[r2SCAN+rVV10] orthorhombic Sr₂ScAlSe₅ (0 1 0) (Cmc2₁), a half-occupied layer of Se termination above Se: outward relaxation of surface Se atoms relative to the slab center = -0.02 Å